Computed values

Calculations on dhcp cobalt metal in P63/mmc with DFT-PBEsol yield a resistivity ρa at T = 300 K of 2.3 μΩ·cm and an electrical resistivity along the c axis at 300 K of 3.2 μΩ·cm. Experiment gives Co (hcp, P63/mmc) a resistivity of 10.28 μΩ cm (single crystal, along c, 298 K). Experiment gives Co (hexagonal, P63/mmc) a resistivity of 5.5 μΩ cm (in the basal plane, 298 K).

Calculations on IrZr2Si2 in P4/mbm with DFT-r2SCAN yield a resistivity ρa at T = 300 K of 120 μΩ·cm and an electrical resistivity along the c axis at 300 K of 47 μΩ·cm.

With DFT-r2SCAN, we obtain for Sc3Ge2S in Immm a resistivity ρa at T = 300 K of 22 μΩ·cm, a b-axis resistivity at 300 K of 26 μΩ·cm and an electrical resistivity along the c axis at 300 K of 43 μΩ·cm.

Calculations on Ta2Ge in I4/mcm with DFT-r2SCAN yield a resistivity ρa at T = 300 K of 70 μΩ·cm and an electrical resistivity along the c axis at 300 K of 41 μΩ·cm. Experiment gives Ta2Ge (phase not stated) a resistivity of 330 μΩ cm (298 K).

Calculations on CuHfGe in I4/mmm with DFT-r2SCAN yield a resistivity ρa at T = 300 K of 11 μΩ·cm and an electrical resistivity along the c axis at 300 K of 14 μΩ·cm.

Calculations on GaAuZr in P-6m2 with DFT-r2SCAN yield a resistivity ρa at T = 300 K of 45 μΩ·cm and an electrical resistivity along the c axis at 300 K of 95 μΩ·cm.

With DFT-r2SCAN, we obtain for ZnAu3Sr2Ge4 in P-4m2 a resistivity ρa at T = 300 K of 25 μΩ·cm and an electrical resistivity along the c axis at 300 K of 57 μΩ·cm.